Computed values

1. AgAu5 in P4/mmm: DFT (r2SCAN) E_above_hull 15 meV/atom, cohesive energy Ec 3.36 eV/atom, density of states at the Fermi level 0.27 per eV per atom, bare Sommerfeld coefficient 3.78 mJ/(mol K²), D_calc 17.29 g/cm^3, energy of formation including the spin-orbit interaction -0.024 eV/atom
2. ZnMn4S8 in R-3m: DFT (r2SCAN) E_above_hull 67 meV/atom, cohesive energy Ec 3.72 eV/atom, density of states at the Fermi level 0.21 per eV per atom, bare Sommerfeld coefficient 6.5 mJ/(mol K²), D_calc 3.70 g/cm^3
3. MnInZrTe3 in Cmcm: r2SCAN+rVV10 E_above_hull 58 meV/atom, cohesive energy Ec 3.93 eV/atom, density of states at the Fermi level 0.39 per eV per atom, bare Sommerfeld coefficient 5.52 mJ/(mol K²), D_calc 6.37 g/cm^3, energy of formation including the spin-orbit interaction -0.658 eV/atom
4. CoGa2Al in Cmcm: DFT (r2SCAN) E_above_hull 87 meV/atom, cohesive energy Ec 3.68 eV/atom, density of states at the Fermi level 0.26 per eV per atom, bare Sommerfeld coefficient 2.48 mJ/(mol K²), D_calc 6.74 g/cm^3
5. BaSr2CaPt in P4/mmm: DFT (r2SCAN) E_above_hull 67 meV/atom, cohesive energy Ec 3.11 eV/atom, density of states at the Fermi level 0.65 per eV per atom, bare Sommerfeld coefficient 7.70 mJ/(mol K²), D_calc 4.02 g/cm^3, energy of formation including the spin-orbit interaction -0.397 eV/atom
6. CoNi2Ir8 in C2/m: DFT (r2SCAN) E_above_hull 27 meV/atom, cohesive energy Ec 6.44 eV/atom, density of states at the Fermi level 0.94 per eV per atom, bare Sommerfeld coefficient 24.4 mJ/(mol K²), D_calc 19.36 g/cm^3, energy of formation including the spin-orbit interaction 0.010 eV/atom
7. CrTa2S6 in C2/m: r2SCAN+rVV10 E_above_hull 10 meV/atom, cohesive energy Ec 5.44 eV/atom, density of states at the Fermi level 0.26 per eV per atom, bare Sommerfeld coefficient 5.49 mJ/(mol K²), D_calc 5.64 g/cm^3, energy of formation including the spin-orbit interaction -1.112 eV/atom
8. MoCrNiIr in Pmmm: DFT (r2SCAN) E_above_hull 79 meV/atom, cohesive energy Ec 5.32 eV/atom, density of states at the Fermi level 0.50 per eV per atom, bare Sommerfeld coefficient 4.72 mJ/(mol K²), D_calc 12.64 g/cm^3, energy of formation including the spin-orbit interaction -0.096 eV/atom
9. IrIn8Bi2 in P-1: DFT (r2SCAN) E_above_hull 70 meV/atom, cohesive energy Ec 2.87 eV/atom, density of states at the Fermi level 0.36 per eV per atom, bare Sommerfeld coefficient 9.3 mJ/(mol K²), D_calc 8.47 g/cm^3, energy of formation including the spin-orbit interaction -0.064 eV/atom
10. Zr3NbSe8 in R-3m: r2SCAN+rVV10 E_above_hull 51 meV/atom, cohesive energy Ec 5.24 eV/atom, density of states at the Fermi level 0.25 per eV per atom, bare Sommerfeld coefficient 7.0 mJ/(mol K²), D_calc 5.46 g/cm^3
11. Ag6GeF12 in R-3: DFT (r2SCAN) E_above_hull 4 meV/atom, cohesive energy Ec 3.30 eV/atom, density of states at the Fermi level 0.41 per eV per atom, bare Sommerfeld coefficient 18.2 mJ/(mol K²), D_calc 5.66 g/cm^3
12. La2Mg2Zn15 in R-3m: DFT (r2SCAN) E_above_hull 2 meV/atom, cohesive energy Ec 2.04 eV/atom, density of states at the Fermi level 0.23 per eV per atom, bare Sommerfeld coefficient 10.3 mJ/(mol K²), D_calc 6.77 g/cm^3
13. Sc8Ge3PTe4 in R-3m: DFT (r2SCAN) E_above_hull 19 meV/atom, cohesive energy Ec 4.81 eV/atom, density of states at the Fermi level 0.21 per eV per atom, bare Sommerfeld coefficient 7.8 mJ/(mol K²), D_calc 5.05 g/cm^3, energy of formation including the spin-orbit interaction -1.284 eV/atom
14. TiCuZn6 in Amm2: DFT (r2SCAN) E_above_hull 72 meV/atom, cohesive energy Ec 2.27 eV/atom, density of states at the Fermi level 0.35 per eV per atom, bare Sommerfeld coefficient 6.64 mJ/(mol K²), D_calc 7.40 g/cm^3
15. CuCo3Sn2S8 in Imm2: DFT (r2SCAN) E_above_hull 38 meV/atom, cohesive energy Ec 3.92 eV/atom, density of states at the Fermi level 0.12 per eV per atom, bare Sommerfeld coefficient 3.9 mJ/(mol K²), D_calc 4.89 g/cm^3, energy of formation including the spin-orbit interaction -0.472 eV/atom
16. DyB2C2 in P4/mbm: DFT (r2SCAN) E_above_hull 0.0 meV/atom, density of states at the Fermi level 0.17 per eV per atom, bare Sommerfeld coefficient 2.05 mJ/(mol K²), D_calc 6.83 g/cm^3
17. Ta2WRh9 in P4/mmm: DFT (r2SCAN) E_above_hull 7 meV/atom, cohesive energy Ec 6.59 eV/atom, density of states at the Fermi level 0.48 per eV per atom, bare Sommerfeld coefficient 13.6 mJ/(mol K²), D_calc 14.23 g/cm^3, energy of formation including the spin-orbit interaction -0.517 eV/atom
18. CsNpZrTe5 in Pmma: r2SCAN+rVV10 E_above_hull 18 meV/atom, cohesive energy Ec 4.15 eV/atom, density of states at the Fermi level 0.43 per eV per atom, bare Sommerfeld coefficient 8.08 mJ/(mol K²), D_calc 6.47 g/cm^3, energy of formation including the spin-orbit interaction -1.110 eV/atom
19. CaMg5Pd2 in Immm: DFT (r2SCAN) E_above_hull 40 meV/atom, cohesive energy Ec 2.76 eV/atom, density of states at the Fermi level 0.50 per eV per atom, bare Sommerfeld coefficient 9.44 mJ/(mol K²), D_calc 3.55 g/cm^3
20. La6PSe3S2 in C2/m: r2SCAN+rVV10 E_above_hull 2 meV/atom, cohesive energy Ec 5.89 eV/atom, density of states at the Fermi level 0.48 per eV per atom, bare Sommerfeld coefficient 13.7 mJ/(mol K²), D_calc 5.96 g/cm^3
21. MnCo7 in Fm-3m: DFT (r2SCAN) E_above_hull 58 meV/atom, cohesive energy Ec 4.54 eV/atom, density of states at the Fermi level 0.69 per eV per atom, bare Sommerfeld coefficient 13.12 mJ/(mol K²), D_calc 8.70 g/cm^3
22. Ca2RhIr3Ga4 in P-4m2: DFT (r2SCAN) E_above_hull 0.0 meV/atom, cohesive energy Ec 4.93 eV/atom, density of states at the Fermi level 0.33 per eV per atom, bare Sommerfeld coefficient 7.7 mJ/(mol K²), D_calc 9.51 g/cm^3, energy of formation including the spin-orbit interaction -0.674 eV/atom
23. Rh8Ir2Pt in C2/m: DFT (r2SCAN) E_above_hull 1 meV/atom, cohesive energy Ec 5.79 eV/atom, density of states at the Fermi level 1.16 per eV per atom, bare Sommerfeld coefficient 30.0 mJ/(mol K²), D_calc 15.19 g/cm^3, energy of formation including the spin-orbit interaction -0.034 eV/atom
24. BaLaCu2Ge2 in P-3m1: DFT (r2SCAN) E_above_hull 24 meV/atom, cohesive energy Ec 4.17 eV/atom, density of states at the Fermi level 0.41 per eV per atom, bare Sommerfeld coefficient 5.76 mJ/(mol K²), D_calc 6.31 g/cm^3
25. Cu2HfAl in P63/mmc: DFT (r2SCAN) E_above_hull 11 meV/atom, cohesive energy Ec 4.80 eV/atom, density of states at the Fermi level 0.31 per eV per atom, bare Sommerfeld coefficient 2.92 mJ/(mol K²), D_calc 9.23 g/cm^3, energy of formation including the spin-orbit interaction -0.360 eV/atom
26. Ni5AuAl4 in P4/mmm: DFT (r2SCAN) E_above_hull 27 meV/atom, cohesive energy Ec 4.64 eV/atom, density of states at the Fermi level 0.45 per eV per atom, bare Sommerfeld coefficient 10.5 mJ/(mol K²), D_calc 8.17 g/cm^3, energy of formation including the spin-orbit interaction -0.537 eV/atom
27. BaMgIrZn2 in P4/mmm: DFT (r2SCAN) E_above_hull 32 meV/atom, cohesive energy Ec 3.10 eV/atom, density of states at the Fermi level 0.53 per eV per atom, bare Sommerfeld coefficient 6.30 mJ/(mol K²), D_calc 6.67 g/cm^3, energy of formation including the spin-orbit interaction -0.328 eV/atom
28. Sc5Rh4Pt in P4/mmm: DFT (r2SCAN) E_above_hull 10 meV/atom, cohesive energy Ec 5.87 eV/atom, density of states at the Fermi level 0.41 per eV per atom, bare Sommerfeld coefficient 9.6 mJ/(mol K²), D_calc 8.23 g/cm^3, energy of formation including the spin-orbit interaction -1.107 eV/atom
29. Mg2Zr2Ti in I4/mmm: DFT (r2SCAN) E_above_hull 6 meV/atom, cohesive energy Ec 3.91 eV/atom, density of states at the Fermi level 0.59 per eV per atom, bare Sommerfeld coefficient 7.00 mJ/(mol K²), D_calc 4.26 g/cm^3
30. Mg3ZrPt4 in Pmma: DFT (r2SCAN) E_above_hull 7 meV/atom, cohesive energy Ec 5.17 eV/atom, density of states at the Fermi level 0.26 per eV per atom, bare Sommerfeld coefficient 4.88 mJ/(mol K²), D_calc 11.96 g/cm^3, energy of formation including the spin-orbit interaction -0.948 eV/atom
31. Zr2ZnAs in Amm2: DFT (r2SCAN) E_above_hull 56 meV/atom, cohesive energy Ec 4.77 eV/atom, density of states at the Fermi level 0.55 per eV per atom, bare Sommerfeld coefficient 5.16 mJ/(mol K²), D_calc 7.20 g/cm^3
32. AgGa4Al5 in C2/m: DFT (r2SCAN) E_above_hull 75 meV/atom, cohesive energy Ec 3.15 eV/atom, density of states at the Fermi level 0.31 per eV per atom, bare Sommerfeld coefficient 7.4 mJ/(mol K²), D_calc 5.25 g/cm^3